DFT results

We ran DFT (r2SCAN) on orthorhombic Gd3Pt (space group Pnma) and found that its hull distance is 19 meV per atom, its atomisation energy per atom is 5.13 eV atom⁻¹, its density of states at the Fermi energy is 0.86 per eV per atom, its γ_band is 8.08 mJ/(mol K²), its mass density is 9.58 g/cm³ and its E_form (SOC) is -0.684 eV atom⁻¹.
When rhombohedral ordered W1.5Mo1.5Al (space group R32) is calculated with DFT (r2SCAN), the hull distance is 14 meV per atom, the atomisation energy per atom is 6.17 eV atom⁻¹, the density of states at the Fermi energy is 0.44 per eV per atom, the γ_band is 4.20 mJ/(mol K²), the mass density is 12.16 g/cm³ and the E_form (SOC) is -0.157 eV atom⁻¹.
We ran r2SCAN+rVV10 on monoclinic Sr2GaSbP (space group P2_1/m) and found that its hull distance is 96 meV per atom, its atomisation energy per atom is 3.62 eV atom⁻¹, its density of states at the Fermi energy is 0.43 per eV per atom, its γ_band is 5.05 mJ/(mol K²), its mass density is 4.42 g/cm³ and its E_form (SOC) is -0.972 eV atom⁻¹.
We ran DFT (r2SCAN) on Sc4PdAg2Al (space group R-3m) and found that its hull distance is 7 meV per atom, its atomisation energy per atom is 4.18 eV atom⁻¹, its density of states at the Fermi energy is 0.73 per eV per atom, its γ_band is 13.76 mJ/(mol K²) and its mass density is 5.68 g/cm³.
When orthorhombic Ti2IrGa (space group Cmmm) is calculated with DFT (r2SCAN), the hull distance is 35 meV per atom, the atomisation energy per atom is 5.55 eV atom⁻¹, the density of states at the Fermi energy is 0.64 per eV per atom, the γ_band is 6.04 mJ/(mol K²), the mass density is 9.82 g/cm³ and the E_form (SOC) is -0.716 eV atom⁻¹.
When orthorhombic HfNiPdPt (space group Pmmm) is calculated with DFT (r2SCAN), the hull distance is 28 meV per atom, the atomisation energy per atom is 6.04 eV atom⁻¹, the density of states at the Fermi energy is 0.11 per eV per atom, the γ_band is 1.08 mJ/(mol K²), the mass density is 15 g/cm³ and the E_form (SOC) is -0.833 eV atom⁻¹.
We ran DFT (r2SCAN) on tetragonal Lu5Sn3O (space group I4/mcm) and found that its hull distance is 0.0 meV per atom, its atomisation energy per atom is 5.13 eV atom⁻¹, its density of states at the Fermi energy is 0.39 per eV per atom, its γ_band is 8.28 mJ/(mol K²), its mass density is 9.67 g/cm³ and its E_form (SOC) is -1.325 eV atom⁻¹.
We ran DFT (r2SCAN) on CuHf4N3 (space group R-3m) and found that its hull distance is 85 meV per atom, its atomisation energy per atom is 6.88 eV atom⁻¹, its density of states at the Fermi energy is 0.25 per eV per atom, its γ_band is 4.80 mJ/(mol K²), its mass density is 12.91 g/cm³ and its E_form (SOC) is -1.417 eV atom⁻¹.
We ran DFT (r2SCAN) on Ca3Mg2In (space group P4/mmm) and found that its hull distance is 45 meV per atom, its atomisation energy per atom is 2.27 eV atom⁻¹, its density of states at the Fermi energy is 0.59 per eV per atom, its γ_band is 8.34 mJ/(mol K²) and its mass density is 2.60 g/cm³.
We ran DFT (r2SCAN) on orthorhombic ZrVCr (space group Imma) and found that its hull distance is 66 meV per atom, its atomisation energy per atom is 4.55 eV atom⁻¹, its density of states at the Fermi energy is 1.21 per eV per atom, its γ_band is 8.58 mJ/(mol K²) and its mass density is 6.52 g/cm³.
When orthorhombic ScVRu (space group Cmcm) is calculated with DFT (r2SCAN), the hull distance is 89 meV per atom, the atomisation energy per atom is 5.37 eV atom⁻¹, the density of states at the Fermi energy is 0.64 per eV per atom, the γ_band is 4.53 mJ/(mol K²) and the mass density is 6.90 g/cm³.
When orthorhombic Cr3NiB2 (space group Fmm2) is calculated with DFT (r2SCAN), the hull distance is 109 meV per atom, the atomisation energy per atom is 4.77 eV atom⁻¹, the density of states at the Fermi energy is 0.42 per eV per atom, the γ_band is 6.00 mJ/(mol K²) and the mass density is 7.07 g/cm³.